{"formula": "amorphous Si–N–H (46 at.% Si, 46 at.% N and 8 at.% H, mass density 2.984 g cm⁻³)", "xc": "r²SCAN+rVV10", "remark": "a learned potential made the glass", "hydrostatic pressure [GPa]": 3.4}